Task: estimate the DFT (r2SCAN) result for the (001) surface of CoNi7Si8 (P-1) (no spin).
Answer: surface formation energy 2.04 J/m^2

Task: estimate the DFT (r2SCAN) result for the (11-20) surface of LaYZn2In2 (P-3m1) (9.3 Å film).
Answer: surface formation energy 1.15 J/m^2

Task: estimate the PBEsol+SOC result for a (10-11)-oriented surface of YMn6Ge6 (yttrium manganese germanide) (No. 191) (d_slab = 3.9 Å) (remark: doubtful: it includes the strain energy of another functional's geometry).
Answer: surface formation energy 1.90 J/m^2

Q: What does DFT (r2SCAN) give for a (10-10)-oriented surface of hexagonal palladium monotelluride (d_slab = 3.6 Å)?
A: The surface formation energy is 0.36 J/m^2.

Q: What does DFT (r2SCAN) give for a (210)-oriented surface of LiSbF4 (lithium tetrafluoroantimonate) (No. 198) (F (out of SbF2) termination above Sb, F, SbF (out of SbF2) and Li)?
A: The surface formation energy is 0.33 J/m^2.

Task: estimate the DFT (r2SCAN) result for a (0001)-oriented surface of Be19SiO2N10 (No. 194) (remark: may be polar).
Answer: surface formation energy 1.49 J/m^2

Q: What does r2SCAN+rVV10 give for the (100) surface of BaCdPo2 (Pnma)?
A: The surface formation energy is 0.45 J/m^2.

Task: estimate the DFT (r2SCAN) result for the (011) surface of TiBi2 (Fddd).
Answer: surface formation energy 0.64 J/m^2

Q: What does DFT (r2SCAN) give for a (301)-oriented surface of KLi2VS4 (potassium lithium vanadium sulfide) (No. 121)?
A: The surface formation energy is 0.29 J/m^2.

Q: What does DFT-LDA give for the (100) surface of LaBS3 (P21/m) (15.1 Å film) (remark: doubtful: it includes the strain energy of another functional's geometry)?
A: The surface formation energy is 0.33 J/m^2.

Q: What does DFT (r2SCAN) give for a (0001)-oriented surface of CaAl4Ti5N10 (calcium aluminum titanium nitride) (No. 156)?
A: The surface formation energy is 1.67 J/m^2.

Q: What does DFT (r2SCAN) give for the (001) surface of Ba5Si2N6 (P212121) (ending in Ba over BaN) (remark: The ionisation energy lies outside the usual range, so it may be wrong)?
A: The surface formation energy is 0.75 J/m^2.

Task: estimate the r2SCAN+rVV10 result for a (01-15)-oriented surface of NaSn4Se8 (sodium tin selenide) (No. 166).
Answer: surface formation energy 0.34 J/m^2

Q: What does PET-OMat-S (machine-learned potential) give for a (110)-oriented surface of Y-Sc-Ag compound Y3ScAg2 (No. 123) (d_slab = 7.5 Å)?
A: The surface formation energy is 0.86 J/m^2.

Q: What does r2SCAN+rVV10 give for a (100)-oriented surface of cubic perovskite potassium calcium chloride (remark: perhaps lowered by a distortion)?
A: The surface formation energy is 0.30 J/m^2.

Task: estimate the DFT (r2SCAN) result for a (100)-oriented surface of KSbO3-type Bi3Ru3O11 (remark: perhaps lowered by a distortion).
Answer: surface formation energy 0.90 J/m^2